Calculated properties

RuSi0.625Ge0.375 (space group P213), random alloy; HSE06; calculated minimum direct band gap 0.78 eV; calculated bowing constant of the band gap 0.17 eV
C<sub>4</sub>H<sub>10</sub>N<sub>12</sub>O<sub>8</sub> (space group #15); HSE06; calculated minimum direct band gap 4.56 eV; calculated band gap including spin-orbit coupling 4.30 eV
MgP4 (space group P21/c); HSE06; calculated minimum direct band gap 1.32 eV
Rb2TeI6 (space group Fm-3m); r2SCAN0; calculated minimum direct band gap 2.89 eV